{"formula": "Ba4Mn3AmO12", "sg": "R-3m", "xc": "r2SCAN+U", "unit cell volume (hexagonal axes, Z = 3) [Å³]": 835.2, "volume per atom [Å³]": 13.92}
{"formula": "Ta2VN3", "sg": "P-62m, no. 189", "xc": "DFT-PBE", "unit-cell volume [Å³]": 66.03, "number of formula units Z": 1, "volume per atom [Å³]": 11.01}
{"formula": "CaSe2", "sg": "C2/c, no. 15", "xc": "DFT (r2SCAN)", "conventional cell volume [Å³]": 310.8, "number of formula units Z": 4}
{"formula": "Zr4Al", "sg": "I4/m, no. 87", "xc": "EAM (force field)", "unit cell volume [Å³]": 225.7, "number of formula units Z": 2}
{"formula": "VCu2Bi", "sg": "Pmm2, no. 25", "xc": "r2SCAN+rVV10", "volume of the conventional unit cell (Z = 20) [Å³]": 1355}
{"formula": "Sc3Sb2", "sg": "R-3m", "xc": "OFR2", "unit cell volume (hexagonal axes, Z = 6) [Å³]": 758.2, "volume per atom [Å³]": 25.27}
{"formula": "ScZrTi2Bi2", "sg": "I4mm, no. 107", "xc": "MACE-MPA-0 (machine-learned potential)", "cell volume V [Å³]": 264.7, "number of atoms in the cell": 12}
{"formula": "Mg4Zn3", "sg": "P6_3/m, no. 176", "xc": "PET-OMat-S (machine-learned potential)", "unit-cell volume [Å³]": 262.8, "number of atoms in the cell": 14}
{"formula": "AgGa(SO4)2", "sg": "C2/m", "xc": "hybrid DFT (HSE06)", "unit-cell volume [Å³]": 315.8, "number of formula units Z": 2}
{"formula": "LiTaPtCd", "sg": "F-43m", "xc": "PET-OMat-S (machine-learned potential)", "unit cell volume [Å³]": 259.0, "number of formula units Z": 4}
{"formula": "TiFeTe", "sg": "F-43m, no. 216", "xc": "DFT (r2SCAN)", "unit-cell volume (12 atoms) [Å³]": 199.5}
{"formula": "Ba2LiAg3In2Ge2", "sg": "Pmm2, no. 25", "xc": "DFT-PBEsol", "volume of the conventional unit cell [Å³]": 241.0, "number of formula units Z": 1}
{"formula": "Ti3RuNi2As3", "sg": "Amm2, no. 38", "xc": "DFT-PBE", "unit cell volume [Å³]": 258.5, "number of atoms in the cell": 18}
{"formula": "PdCuGa2", "sg": "P4/mmm, no. 123", "xc": "mBEEF", "volume of the conventional unit cell [Å³]": 55.32, "number of atoms in the cell": 4}
{"formula": "Rb2InAlSe4", "sg": "I-42m, no. 121", "xc": "DFT (LDA)", "unit cell volume [Å³]": 432.0, "number of atoms in the cell": 16, "volume per atom [Å³]": 27.00}
{"formula": "Ga5P2Sb3", "sg": "R3m, no. 160", "xc": "PBE0-1/3", "unit cell volume (hexagonal axes) [Å³]": 751.7, "number of formula units Z": 3, "volume per atom [Å³]": 25.06}
{"formula": "B4 magnesia", "xc": "DFT-PBE", "unit cell volume [Å³]": 48.47, "number of atoms in the cell": 4}
{"formula": "B2 nickel monoaluminide", "xc": "WC", "unit-cell volume [Å³]": 23.54, "number of formula units Z": 1}
{"formula": "MoCoRh5Pb", "sg": "Pmmm", "xc": "DFT (r2SCAN)", "unit cell volume [Å³]": 115.8, "number of atoms in the cell": 8}
{"formula": "KSn2AsBr2", "sg": "P-6m2", "xc": "PET-MAD-S 1.6 (machine-learned potential)", "cell volume [Å³]": 186.0, "number of formula units Z": 1}
{"formula": "cesium hexafluoromanganate(IV)", "sg": "Fm-3m, no. 225", "xc": "r2SCAN+U", "cell volume (36 atoms) [Å³]": 715.7}
{"formula": "perovskite YVO3", "sg": "Pnma, no. 62", "xc": "HSEsol", "volume of the conventional unit cell [Å³]": 218.0, "number of atoms in the cell": 20}
{"formula": "LaAsTe", "sg": "Pnma, no. 62", "xc": "r2SCAN+rVV10", "unit cell volume [Å³]": 341.5, "number of atoms in the cell": 12}
{"formula": "Na3Ba3Sb2Bi", "sg": "P-62m", "xc": "BLYP", "unit-cell volume (Z = 1) [Å³]": 344.2}
{"formula": "In3Ga2AsN6", "sg": "P3m1", "xc": "GFN1-xTB (tight binding)", "unit-cell volume (12 atoms) [Å³]": 181.5}
{"formula": "TiNbSiC", "sg": "P6_3mc, no. 186", "xc": "hybrid DFT (HSE06)", "unit cell volume (Z = 2) [Å³]": 104.7}
{"formula": "beta-TaON", "sg": "P21/c", "xc": "B3LYP", "conventional cell volume [Å³]": 130.8, "number of atoms in the cell": 12, "volume per atom [Å³]": 10.90}
{"formula": "YGe2NbO6", "sg": "Amm2, no. 38", "xc": "SevenNet-l3i5+D3(BJ) (machine-learned potential)", "unit cell volume [Å³]": 311.1, "number of atoms in the cell": 20}
{"formula": "Zr2Ir", "sg": "I4/mmm", "xc": "DFT (LDA)", "volume of the conventional unit cell (6 atoms) [Å³]": 110.1}
{"formula": "Ta4NbW5", "sg": "P4/mmm, no. 123", "xc": "DFT-PBEsol", "volume of the unit cell (10 atoms) [Å³]": 164.9, "volume per atom [Å³]": 16.49}
{"formula": "Hg3SSe2", "sg": "Cc, no. 9", "xc": "r2SCAN+D3(BJ)-ATM", "volume of the unit cell [Å³]": 671.5, "number of atoms in the cell": 24}
{"formula": "La2NiZnB", "sg": "P4/mmm, no. 123", "xc": "hybrid DFT (HSE06)", "unit cell volume [Å³]": 112.6, "number of atoms in the cell": 5}